Simulation summary

formula & symmetry & method & largest on-site spin moment (sphere-integrated) [μ_B] \\
\hline
triclinic Cu$_2$Mn$_3$V(PO$_4$)$_6$ & P1, #1 & r²SCAN+U & 3.28 \\